Simulation summary

| crystal | symmetry | functional | result |
|---|---|---|---|
| cubic Sr2AuP | Fm-3m | BLYP | cell volume (16 atoms) 451.2 Å³ |
| Ca2RuZnO6 | I4/m | SevenNet-0 (machine-learned potential) | cell volume V (20 atoms) 236.6 Å³; volume per atom 11.83 Å³ |
| tetragonal HfTa3Mo4 | P4/mmm | DFT-r2SCAN | unit cell volume 135.6 Å³; number of atoms in the cell 8 |
| monoclinic Cs4Np3Si4O17 | C2/m | r2SCAN+U | cell volume 993.4 Å³; number of formula units Z 2 |
| tetragonal MgBe2ZnS4 | P-42m | DFT-PBEsol | cell volume 138.4 Å³; number of formula units Z 1; volume per atom 17.30 Å³ |
| rhombohedral Mg2LaNbO6 | R3 | DFT-PBEsol | cell volume V (hexagonal axes, 30 atoms) 357.0 Å³ |
| Ba2EuSb2 | P-3m1 | HSE12 | volume of the unit cell 212.1 Å³; number of formula units Z 1 |
| orthorhombic ZrVW | Imma | rev-vdW-DF2 | unit cell volume 207.8 Å³; number of formula units Z 4 |